compound & symmetry & system & method & remark & result \\
\hline
monoclinic As14 Ba3 & #14 & P$_\text{As}$, 4e (0.34, 0.72, 0.72), under optimal growth conditions for forming this defect & r²SCAN+rVV10 with HSE06 band edges & further charges may be stable & defect formation energy ΔH$_{D}$,q (q = +2, E$_{F}$ = E$_{V}$) 0.21 eV; defect formation energy ΔH$_{D}$,q (q = 0, E$_{F}$ = E$_{V}$) 0.05 eV \\
orthorhombic Y$_{2}$W$_{3}$O$_{12}$ & - & V$_\text{O}$, Wyckoff 8d, x = 0.24, y = 0.18, z = 0.48, optimal growth conditions for forming this defect & r²SCAN with HSE06 band edges & - & defect formation energy ΔH$_{D}$,q (q = +2, E$_{F}$ = E$_{V}$) -4.10 eV; defect formation energy ΔH$_{D}$,q (q = +1, E$_{F}$ = E$_{V}$) -0.38 eV; defect formation energy ΔH$_{D}$,q (q = 0, E$_{F}$ = E$_{V}$) 3.08 eV; defect formation energy ΔH$_{D}$,q (q = -1, E$_{F}$ = E$_{V}$) 8.96 eV \\